DFT-HSE06 predicts that mercury titanate (HgTiO<sub>3</sub>) [R-3c, rhombohedral] has an assured DOS mass m<sub>d</sub>* for holes from HSE06 of 2.84 mₑ.